When Pt3In (#194) is calculated with r²SCAN+rVV10, the volume of the conventional unit cell (Z = 2) is 128.5 Å³ and the volume per atom is 16.06 Å³. We ran HSE06 hybrid DFT on ScAuS2 (#166) and found that its unit-cell volume (hexagonal axes) is 276.0 Å³, its number of formula units Z is 3 and its volume per atom is 23.00 Å³. We ran r2SCAN meta-GGA on MgGe2O5 (Cmcm) and found that its unit cell volume is 338.3 Å³ and its number of formula units Z is 4. When Ba2HfZrS6 (P4mm) is calculated with DFT-LDA, the cell volume is 238.6 Å³ and the number of formula units Z is 1. We ran DFT (PBEsol) on ST12 Ge and found that its unit cell volume is 245.4 Å³ and its number of atoms in the cell is 12. When Zn3H2Cl4 (#43) is calculated with r2SCAN meta-GGA, the unit-cell volume (72 atoms) is 1763 Å³. When MgSn2O5 (#63) is calculated with DFT (PBEsol), the conventional cell volume is 419.4 Å³, the number of atoms in the cell is 32 and the volume per atom is 13.11 Å³. When HgZn2S3 (#160) is calculated with SevenNet-0 (machine-learned potential), the unit-cell volume (hexagonal axes) is 402.1 Å³ and the number of atoms in the cell is 18. When ZnWSe4 (#13) is calculated with DFT (PBEsol), the cell volume is 262.6 Å³ and the number of formula units Z is 2. When Ca3Al3Sn2SbO14 (#150) is calculated with MACE-MPA-0 (machine-learned potential), the volume of the conventional unit cell (Z = 1) is 305.4 Å³. We ran r2SCAN meta-GGA on ordered In0.75Ga0.25Te (#121) and found that its unit cell volume (16 atoms) is 514.9 Å³. We ran r2SCAN meta-GGA on VMn2Co3As3 (#38) and found that its unit cell volume (Z = 2) is 238.5 Å³ and its volume per atom is 13.25 Å³. We ran r2SCAN meta-GGA on MoC (#194) and found that its unit cell volume is 47.79 Å³ and its number of formula units Z is 2. When CaYZnIn (#99) is calculated with r2SCAN meta-GGA, the cell volume V is 101.6 Å³, the number of formula units Z is 1 and the volume per atom is 25.39 Å³. We ran r2SCAN meta-GGA on Hf2Zr3CN4 (#166) and found that its unit cell volume (hexagonal axes, 30 atoms) is 361.0 Å³. We ran r²SCAN+U on CsBa2Fe2F11 (#139) and found that its volume of the conventional unit cell (Z = 2) is 558.4 Å³. We ran r2SCAN meta-GGA on RbNa(N3)2 (C2/m) and found that its unit-cell volume (16 atoms) is 289.3 Å³ and its volume per atom is 18.08 Å³. When MoTe2O7 (P21/c) is calculated with r2SCAN meta-GGA, the unit-cell volume is 600.0 Å³, the number of formula units Z is 4 and the volume per atom is 15.00 Å³. When LiMgAsO4 (#82) is calculated with HSEsol, the unit cell volume is 180.5 Å³ and the number of formula units Z is 2. When K2ZrS3 (#15) is calculated with r²SCAN+rVV10, the volume of the conventional unit cell (Z = 4) is 680.9 Å³. When FeCoNi2 (#25) is calculated with MEAM (force field), the cell volume V (Z = 3) is 134.8 Å³. We ran DFT (PBEsol) on ordered ZnS0.5Se0.5 (#216) and found that its unit-cell volume (64 atoms) is 1331 Å³. We ran SevenNet-0 (machine-learned potential) on AgTlTe (#62) and found that its unit cell volume (12 atoms) is 348.0 Å³. We ran PET-OMat-S (machine-learned potential) on NbRuCoAl (P4mm) and found that its unit-cell volume is 56.50 Å³, its number of atoms in the cell is 4 and its volume per atom is 14.13 Å³. We ran DFT (PBEsol) on GeTa3C3Sn (#38) and found that its unit cell volume (16 atoms) is 265.1 Å³. When rock-salt EuO is calculated with r²SCAN+rVV10, the unit cell volume (8 atoms) is 126.6 Å³. When Hf4CN3 (#166) is calculated with PET-MAD-S 1.6 (machine-learned potential), the unit cell volume (hexagonal axes) is 284.7 Å³ and the number of atoms in the cell is 24. We ran r2SCAN meta-GGA on ZnMoS4 (P2/c) and found that its conventional cell volume (12 atoms) is 256.0 Å³ and its volume per atom is 21.34 Å³. We ran r2SCAN meta-GGA on MnFeSi (#62) and found that its conventional cell volume (Z = 4) is 146.9 Å³. We ran DFT (PBEsol) on TiTa5 (P2/m) and found that its unit cell volume (6 atoms) is 104.7 Å³. When LaY4Ga5 (#123) is calculated with r2SCAN meta-GGA, the unit cell volume (Z = 1) is 234.3 Å³. We ran r2SCAN meta-GGA on ScCo2Sn (Fm-3m) and found that its volume of the unit cell is 240.5 Å³, its number of atoms in the cell is 16 and its volume per atom is 15.03 Å³.